Computed values

r2SCAN meta-GGA gives rhombohedral Hf<sub>2</sub>V<sub>3</sub>Cr [R-3m] a mean atoms-in-molecules (AIM) charge on Hf of 0.99 e, a mean atoms-in-molecules (AIM) charge on V of -0.33 e and a mean atoms-in-molecules (AIM) charge on Cr of -1.00 e.

r2SCAN meta-GGA predicts that rhombohedral FePt<sub>2</sub>Au [R-3m] has a bulk modulus K of 198 GPa.

r2SCAN meta-GGA predicts that monoclinic Y<sub>2</sub>V<sub>3</sub>Ge<sub>4</sub> [P2<sub>1</sub>/c] has a highest spin moment in any atom-centred sphere of 1.76 μB and an altermagnetic stabilisation energy, min E<sub>other</sub> − min E<sub>AM</sub> of -53 meV per magnetic atom.

r2SCAN+D4 predicts that orthorhombic Cd<sub>4</sub>ZnTe<sub>5</sub> [Imm2] (remark: doubtful: it includes the strain energy of another functional's geometry) has a ΔH<sub>f</sub> of -0.54 eV/atom.

r2SCAN meta-GGA predicts that cubic Ca<sub>4</sub>Ir<sub>7</sub>As<sub>6</sub> [Im-3m] has a mean atoms-in-molecules (AIM) charge on Ca of 1.38 e, a mean atoms-in-molecules (AIM) charge on Ir of -0.58 e and a mean atoms-in-molecules (AIM) charge on As of -0.24 e.

r2SCAN meta-GGA predicts that trigonal Y<sub>2</sub>Pt<sub>6</sub>Ge [P-3m1] has an interband imaginary permittivity ε″ at 0.5 eV of 74, an interband imaginary permittivity ε″ at 0.75 eV of 67, an interband imaginary permittivity ε″ at 1 eV of 30, an interband imaginary permittivity ε″ at 1.25 eV of 24, an interband imaginary permittivity ε″ at 1.5 eV of 25 and an interband imaginary permittivity ε″ at 2 eV of 22.

r2SCAN meta-GGA gives RuTiScO6 [#163] a hull distance of 13 meV atom⁻¹, an E<sub>coh</sub> per atom of 6.14 eV/atom and a density of 4.82 g/cc.

r2SCAN+rVV10 gives monoclinic Fr<sub>2</sub>U<sub>3</sub>S<sub>8</sub> [C2/m] a total magnetic moment per atom of 0.00 μ_B/atom.

DFT (PBEsol) gives monoclinic KRbCd<sub>2</sub>Ir<sub>2</sub>Cl<sub>12</sub> [C2] (+2% [100] uniaxial strain) a computed lowest direct bandgap of 2.234 eV.

r2SCAN meta-GGA predicts that Y4PtPS2 [P2/m] has an interband imaginary permittivity ε″ at 0.5 eV of 49, an interband imaginary permittivity ε″ at 0.75 eV of 30, an interband imaginary permittivity ε″ at 1 eV of 15, an interband imaginary permittivity ε″ at 1.25 eV of 7.3, an interband imaginary permittivity ε″ at 1.5 eV of 6.3 and an interband imaginary permittivity ε″ at 2 eV of 3.6.

r2SCAN+U shifted to the HSE06 gap gives monoclinic CaMo<sub>2</sub>O<sub>2</sub>(PO<sub>4</sub>)<sub>2</sub> [C2/c] a long-wavelength index of refraction of 2.27, an optical permittivity ε<sub>opt</sub> of 5.17, a static electronic birefringence of 0.813, a birefringence value (Δn) at λ = 589 nm of 0.431 and an E<sub>onset</sub> (direct absorption, α = 1/μm) of 1.72 eV.

r2SCAN+rVV10 gives hafnium aluminum zirconium silicon oxide glass (Hf<sub>0.46</sub>Al<sub>0.25</sub>Zr<sub>0.17</sub>Si<sub>0.12</sub>O<sub>1.875</sub>) (remark: a learned potential made the glass; this method failed its lab check; its conductivities tend to be low) a κ<sub>AF</sub>(300 K) of 0.869 W/mK and a thermal diffusivity (300 K) of 0.350 mm²/s.